DFT results

[r2SCAN] Sc2CoNi in Fm-3m: Curie temperature = 546 K, mean field temperature = 638 K, Curie Weiss temperature = 638 K, magnon bandwidth = 545 meV